Calculated properties

Compound, Space group, Case, Theory, Remark, Result
Cd2Sn2SbP3, C2, -, r²SCAN and r²SCAN+rVV10, -, static permittivity 15
Y2Pt4AuSi3, P-4m2, -, r2SCAN, -, interband ε2 (3 eV) 10; interband ε2 (5 eV) 8.3
AgRhSe4, P2/m, -, r2SCAN, -, plasma frequency 1.28 eV; rms Fermi velocity 3.03 ×10⁵ m/s; resistivity times mean free path 96.5 ×10⁻¹⁶ Ω m²; lowest plasma frequency 0.59 eV; highest plasma frequency 1.55 eV; resistivity times mean free path along best axis 67.0 ×10⁻¹⁶ Ω m²
NbVAs2, Pnma, -, r2SCAN, -, states at the Fermi level 0.12 per eV per atom
NiPd14Sb, Amm2, -, r2SCAN, -, mean Bader charge (Ni) 0.36 e; mean Bader charge (Pd) -0.08 e; mean Bader charge (Sb) 0.72 e
TiAs2O7, C2/c, Ho dopant on a Ti site, r²SCAN with HSE06 band edges, further charges may be stable, zero phonon line (electron capture at charge 0) 3.42 eV; relaxation energy (electron capture at charge 0) 1.51 eV; mean phonon energy (electron capture at charge 0) 52 meV; lower bound on the Huang Rhys factor (electron capture at charge 0) 28.9; classical barrier to nonradiative capture (electron capture at charge 0) 0.61 eV; emission peak if radiative (electron capture at charge 0) 1.91 eV
Zr2Ir2Ga, Immm, -, r2SCAN, -, absorption of a small sphere in water (400 to 700 nm) 14 μm²/μm³; absorption of a small sphere in water (700 to 1350 nm) 5.1 μm²/μm³
La4Au3Sb8, P-4m2, -, r²SCAN+rVV10, -, permittivity at 633 nm (ε1) 7.3; permittivity at 633 nm (ε2) 17
Y2Ni3IrGa4, P-4m2, -, r2SCAN, -, energy of formation -0.7 eV/atom
Na2SrSnS4, R3c, -, r2SCAN, -, electron density of states mass 0.43 m_e; effective density of conduction states at 300 K 7.1e+18 per cm³; distance to the next conduction band 0.45 eV; hole mass 4.6 m_e; hole density of states mass 5.4 m_e; effective density of valence states at 300 K 3.1e+20 per cm³
vertical BiBrTe/MgAl2Se4 heterostructure of monolayers, -, -, r²SCAN+rVV10, -, binding energy 11.10 meV/Å²; spacing 3.695 Å; interface dipole 0.069 eV
Nb3As5O15, Pnc2, -, r²SCAN+rVV10, -, volume 13 Å³/atom
SrCaFe2O5, Pna2_1, -, r²SCAN+U, -, largest spin moment within a sphere 3.88 μB; mean spin splitting in the top 1 eV of filled states 0.009 eV; mean spin splitting in the bottom 1 eV of empty states 0.008 eV; best other order less best altermagnet 16 meV per magnetic atom
TaSe3, P2_1/m, for T = 300 K, r²SCAN+rVV10, -, frequency below which heat is carried (50%) 31 cm-1; frequency below which heat is carried (90%) 107 cm-1
Fm-3m KF(100) on R-3m RbLaO2(10-14), -, -, r²SCAN+rVV10, -, work of separation 0.764 J/m²; shortest distance across 2.63 Å; interface dipole -0.193 eV
CsNiPdF5, Imma, -, r²SCAN+U, -, electron mass (along c) 1.7 m_e; electron mass (along b) 2.7 m_e
NaNd2OsO6, P2_1/c, for T = 600 K, r2SCAN, -, cubic forces at classical thermal displacements percent of harmonic 23; four phonon percent of heat carrying phonons scattering 15; tunnelling percent of conductivity 27
Tl3RuCl7, Cm, -, r²SCAN+rVV10, -, electron density of states mass 13 m_e; effective density of conduction states at 300 K 1.2e+21 per cm³; distance to the next conduction band of its spin 0.00 eV; hole mass 11 m_e; hole density of states mass 9.3 m_e; effective density of valence states at 300 K 7.2e+20 per cm³
Cs3Tl3CdCl8, R-3m, -, r²SCAN+rVV10 shifted to the HSE06 gap, -, refractive index at long wavelengths 1.75; electronic permittivity 3.07; refractive index at 589 nm 1.79; birefringence at long wavelengths 0.004; birefringence at 589 nm 0.005; Abbe number 28
Ba2LaRuO6, P-1, -, AM05, not the ground state; doubtful: the gap is so narrow that the bands may be crossed or inverted, calculated band gap 0.0 eV
ScTa3Mn8, Cm, -, r2SCAN, -, states at the Fermi level 0.68 per eV per atom
MnFeAs, P-62m, -, r2SCAN, -, shear modulus 47.7 GPa; Young's modulus 120 GPa; Poisson ratio 0.26; density 7.26 g/cm³; hydrostatic bulk modulus 83.9 GPa; universal anisotropy index 0.04
TlCaVBr6, C2/c, -, r²SCAN+U+rVV10, -, "sizes of spin moments (with spin-orbit coupling, V) 1.86 μB; net spin moment (with spin-orbit coupling) 2.00 μB per formula unit"
TaV2 Laves phase, Fd-3m, -, r2SCAN, -, cohesive energy 5.89 eV per atom
FeRuRh2, I4/mmm, -, r2SCAN, -, field gradient Vzz (Rh) 1.21 ×10²¹ V/m²; field gradient's asymmetry (Rh) 0.64
LaCdZn2P3, P6_3mc, -, PBEsol, -, density 5.34 g/cm³; energy above competing phases 14 meV/atom
Al2O3 covered by Zr3Cu, -, -, r²SCAN with HSE06 band edges, a learned potential made the glass; doubtful, hole barrier 4.56 eV
amorphous HfSiO4, -, "interstitial Na, mean over sites", r2SCAN, the same calculation in HSE06 failed its lab check; a learned potential made the glass, transition level above valence band (+1/0) 4.21 eV
CaGa2Se2S2, Cccm, electrons, HSE06+SOC, -, highest power factor over relaxation time (300 K) 9.5 ×10¹⁰ W/(m K² s); highest power factor over relaxation time (600 K) 24 ×10¹⁰ W/(m K² s); highest power factor over relaxation time (900 K) 35 ×10¹⁰ W/(m K² s)
ZnNi2O4, I4_1/amd, -, HSE06, -, calculated band gap 1.6 eV
Ti3Sn, Pm-3m, "Mg dopant on a Ti site, 1 out of 24", HSE06, -, density of states within about 0.4 eV of the Fermi level 0.891 states/eV per atom
Tb4CoCd, F-43m, -, "r²SCAN+DMFT at 600 K with a fixed double counting, paramagnetic", 4f levels left out; 4f moments left out, "paramagnet's gap by DMFT 0.0 eV; mass enhancement by DMFT 1.03; electronic heat capacity coefficient γ by DMFT, per formula unit 9.4 mJ/(mol K²); largest instantaneous local moment along one axis by DMFT 1.37 μB; paramagnet's largest lasting local moment along one axis by DMFT 0.04 μB"